Cs2PtC2(10-10) covered by V2AlC(0001) | r2SCAN+rVV10 | shortest nearest-neighbour distance across the interface 3.51 Å | interface dipole 3.06 eV